compound  space group  system  theory  remark  result
marcasite NaO$_{2}$  -  -  r2SCAN shifted to the HSE06 gap  -  calculated onset–gap separation (E$_{onset}$ − E$_{gap}$) 0.07 eV; photon energy hν at the 10 per micron onset of direct absorption 2.78 eV; 589 nm absorption coefficient due to k-conserving transitions 0.00 per μm; ideal solar cell efficiency η (thickness L = 0.5 μm, direct absorption) 7.6 %
NbRh$_{3}$(100) (Pm$\bar{3}$m) on top of Ca$_{3}$Ti$_{2}$O$_{7}$(100) (Cmc2$_{1}$)  -  -  r2SCAN+rVV10  -  minimum distance across the interface d$_{min}$ 2.01 Å; interface dipole 3.30 eV
Ti$_{2}$Nb  P2$_{1}$/m  -  r2SCAN  -  average Ti Bader charge 0.44 e; average Nb Bader charge -0.88 e
Y2SnSe4  C2/m  -  r2SCAN + SOC  -  spin splitting ΔE$_{VB}$ 0.00 meV; spin-splitting parameter α of the valence band 0.00 eV Å; spin-splitting energy ΔE (CB) 0.00 meV; spin-splitting strength α in the conduction band 0.00 eV Å
bertrandite (Be$_{4}$Si$_{2}$O$_{7}$(OH)$_{2}$)  -  -  PBE0  -  polycrystalline shear modulus G 78.8 GPa; Young's modulus (isotropic average) 177 GPa; ν$_{iso}$ 0.123; second-order elastic constant C$_{11}$ 238 GPa; second-order elastic constant C$_{12}$ 13.8 GPa; second-order elastic constant C$_{13}$ 27.2 GPa
a-Al$_{22}$Cu$_{36}$Mo$_{42}$  -  -  r2SCAN  a learned potential made the glass; the alloy has partly unmixed  mass per unit volume 8.05 g/cm3
C$_{10}$H$_{12}$ClNO$_{3}$  P2$_{1}$  -  r2SCAN+rVV10  -  m$_{h}$* at 2° from [101] 9.2 m₀; m*$_{h}$,b 39 m₀
Hf$_{2}$CuPd  P2$_{1}$/m  2/2 superlattice  HSE06  -  calculated energy gap 0.00 eV